[r2SCAN] Ga2Pt2LaSr in P-3m1, No. 164: real permittivity ε′ at 633 nm = -6.2, imaginary part of the dielectric function at 633 nm = 7.1
[r2SCAN with HSE06 band edges] SnYF7 in P21/c, No. 14, F vacancy defect (Vac(F)), Wyckoff position 4e (0.48, 0.23, 0.36), at the chemical potential limit most favorable to the defect: defect formation energy ΔH_D,q (q = +1, E_F = E_V) = -3.37 eV, defect formation energy ΔH_D,q (q = 0, E_F = E_V) = 1.70 eV, defect formation energy ΔH_D,q (q = -1, E_F = E_V) = 6.99 eV
[r2SCAN+rVV10] OsOCl2 in Immm: b-axis hole mass m_h,b = 0.13 m₀, hole effective mass along a = 10 m₀, hole effective mass along the c axis = 28 m₀
[r2SCAN+rVV10] α-potassium tetrabromozincate: E(VB) − E(VB−1) = 0.03 eV